Computed values

PBEsol+DMFT predicts that AgNb4 in I4/m has a Sommerfeld coefficient γ of 11.070 mJ/(mol K²).

r2SCAN gives AuPd9Sn2 in P4/mmm an energy above the convex hull of 24 meV atom⁻¹, an atomisation energy per atom of 4.25 eV atom⁻¹, a DOS at EF of 0.73 per eV per atom, a band-structure Sommerfeld coefficient γ_band of 20.5 mJ/(mol K²), a ρ_calc of 12.14 g/cm3 and a heat of formation with spin-orbit effects included of -0.342 eV atom⁻¹.

r2SCAN predicts that ordered PdAl0.5In1.5 in Pn-3m has an orientation-averaged linear thermal expansion coefficient αL(300 K) of 13.61 ×10⁻⁶ K⁻¹, a heat-capacity-weighted average of the mode Grüneisen parameters at 300 K of 2.023, a heat capacity at 300 K under constant pressure of 74.76 J/(mol K) and a third-law entropy at 298.15 K of 120.15 J/(mol K).

r2SCAN gives PdZn8Zr3 in R3m an energy above the convex hull of 21 meV atom⁻¹, an atomisation energy per atom of 3.12 eV atom⁻¹, a DOS at EF of 0.33 per eV per atom, a band-structure Sommerfeld coefficient γ_band of 9.2 mJ/(mol K²) and a ρ_calc of 7.91 g/cm3.

r²SCAN+rVV10 gives amorphous Sb24As17Se51Te8 (remark: a learned potential made the glass) a vibrational entropy at 300 K of 5.36 k_B per atom and a zero-point energy of 22.7 meV atom⁻¹.

r²SCAN+U predicts that lutetium nickelate (LuNiO3) in P21/c has a vibrational entropy S_vib at T = 50 K of 6.0 J/(mol K), a vibrational entropy S_vib at T = 100 K of 23.0 J/(mol K), a vibrational entropy S_vib at T = 200 K of 61.5 J/(mol K), a vibrational entropy S_vib at T = 298 K of 96.5 J/(mol K), a vibrational entropy S_vib at T = 600 K of 172.0 J/(mol K) and a vibrational entropy S_vib at T = 1000 K of 233.0 J/(mol K).

PBEsol+DMFT predicts that Cu2La2O5 (100) in Pbam (5.4 Å slab) has a Sommerfeld coefficient γ of 10.584 mJ/(mol K²).

r2SCAN predicts that La2Co2P2N in C2/m has an energy above the convex hull of 154 meV atom⁻¹, an atomisation energy per atom of 5.22 eV atom⁻¹, a DOS at EF of 0.70 per eV per atom, a band-structure Sommerfeld coefficient γ_band of 11.48 mJ/(mol K²) and a ρ_calc of 6.62 g/cm3.

a learned potential, harmonic, on a structure that the potential relaxed and DFT didn't predicts that CuRhV6 in Pm-3 has a first phononic band gap edge ratio from a machine-learned interatomic potential (upper/lower, 1 when there is no gap) of 1, a zero-point energy from a machine-learned potential of 38.4 meV atom⁻¹ and a vibrational entropy at 298 K from a machine-learning potential of 217.6 J/(mol K).

r2SCAN predicts that GdB6 in Pm-3m has an energy above the convex hull of 0.0 meV atom⁻¹, an atomisation energy per atom of 6.38 eV atom⁻¹, a DOS at EF of 0.15 per eV per atom, a band-structure Sommerfeld coefficient γ_band of 2.52 mJ/(mol K²) and a ρ_calc of 5.35 g/cm3. In experiments on GdB6 (Pm-3m), the density is 5.325 g/cm³ (X-ray density, nominal MB6, X-ray lattice constants).

r2SCAN predicts that Cu2NiSc3 in Cmmm has an energy above the convex hull of 1 meV atom⁻¹, an atomisation energy per atom of 4.42 eV atom⁻¹, a DOS at EF of 0.60 per eV per atom, a band-structure Sommerfeld coefficient γ_band of 8.52 mJ/(mol K²) and a ρ_calc of 5.38 g/cm3.

PBEsol+DMFT predicts that CoCu2Ru (110) in P4/mmm (7.1 Å slab) has a Sommerfeld coefficient γ of 54.48 mJ/(mol K²).